compound, symmetry, theory, remark, result
GeBiSbSe4, R3m, rev-vdW-DF2, -, volume of the conventional unit cell (hexagonal axes) 560.4 Å³; number of atoms in the cell 21
D022-Mn3Ga, I4/mmm, PET-OMat-S (machine-learned potential), -, conventional cell volume 99.53 Å³; number of formula units Z 2
PuMgNi, Cmcm, r2SCAN meta-GGA, -, unit cell volume (Z = 4) 252.7 Å³; volume per atom 21.06 Å³
HgInGaTe4, I-4, DFT (PBE), -, volume of the unit cell 502.3 Å³; number of formula units Z 2
SrRhAl4, Pmma, r2SCAN meta-GGA, -, cell volume V (Z = 2) 237.4 Å³; volume per atom 19.78 Å³
RbNa2Bi, Fm-3m, HSE06 hybrid DFT, doubtful: two programs disagree under PBEsol, cell volume V (16 atoms) 516.1 Å³; volume per atom 32.25 Å³
Fe9CoPd2, P4/mmm, DFT (PBEsol), -, cell volume V (12 atoms) 143.3 Å³
NbV2Mn3Al6, Imm2, HISS, -, unit cell volume 307.6 Å³; number of atoms in the cell 24; volume per atom 12.82 Å³
LiCdF3, Pm-3m, DFT (PBEsol), -, volume of the conventional unit cell (Z = 1) 82.55 Å³
Ta7Co, Pm-3, EAM (force field), -, conventional cell volume 141.5 Å³; number of formula units Z 1
NbTa2, Fd-3m, HSE06 hybrid DFT, -, unit-cell volume 449.1 Å³; number of formula units Z 8
Ti2SnO6, C222, rigid-ion Morse (force field), -, volume of the conventional unit cell 372.7 Å³; number of formula units Z 2; volume per atom 20.71 Å³
KSc2F7, Cmmm, r2SCAN meta-GGA, -, unit cell volume 279.3 Å³; number of atoms in the cell 20
ThRu2Ge2, I4/mmm, MACE-MPA-0 (machine-learned potential), -, unit cell volume 184.4 Å³; number of formula units Z 2
Zn2NiAl4Ge4S12, I-42m, r2SCAN+rVV10, -, conventional cell volume (Z = 2) 1044 Å³
BeHgPb2As4, I-42m, PET-MAD-S 1.6 (machine-learned potential), -, unit-cell volume 424.4 Å³; number of atoms in the cell 16
K2Cu3(AsO4)3, I-4, r2SCAN meta-GGA, -, unit cell volume (40 atoms) 608.4 Å³
In2AlGaNAs3, Aem2, r2SCAN meta-GGA, -, unit cell volume 697.5 Å³; number of formula units Z 4; volume per atom 21.80 Å³
LiBeAs, P63/mmc, r2SCAN meta-GGA, -, unit cell volume (6 atoms) 93.88 Å³; volume per atom 15.65 Å³
PbTaSbO6, P312, r2SCAN meta-GGA, -, unit cell volume 132.0 Å³; number of atoms in the cell 9
WMo4Ge10, Fmmm, DFT (PBEsol), -, cell volume V 890.9 Å³; number of formula units Z 4
AgCdSb, F-43m, r2SCAN+rVV10, -, conventional cell volume (12 atoms) 284.6 Å³
C6H10F6N2Si, P2/c, r2SCAN+D3(BJ), -, volume of the unit cell 454.7 Å³; number of formula units Z 2
Sr2SnTe3, Imm2, r2SCAN+rVV10, -, volume of the unit cell (12 atoms) 429.0 Å³
InGa2AlS6, C2/c, DFT (PBEsol), -, volume of the unit cell (40 atoms) 803.1 Å³
InAuZrCl6, P3m1, r2SCAN meta-GGA, -, unit cell volume 298.1 Å³; number of atoms in the cell 9
CaRhSe3, Cmcm, r2SCAN meta-GGA, -, volume of the unit cell 419.9 Å³; number of atoms in the cell 20; volume per atom 21.00 Å³
SrAl2Si2, P-3m1, r2SCAN meta-GGA, -, unit cell volume 113.2 Å³; number of atoms in the cell 5
Mg2SSe, P-4m2, DFT (PBEsol), -, unit cell volume 97.11 Å³; number of formula units Z 1; volume per atom 24.28 Å³
Co4O(PO4)2Cl, Cc, r2SCAN+U, -, conventional cell volume 798.7 Å³; number of atoms in the cell 64
Mo3ReS8, Pmm2, GFN1-xTB (tight binding), doubtful: it relaxed to a cell whose proportions differ from the given one's by over 8%, unit cell volume (Z = 1) 212.8 Å³; volume per atom 17.74 Å³
Ca4IrGa3, Pmm2, r2SCAN meta-GGA, -, unit cell volume (Z = 1) 201.4 Å³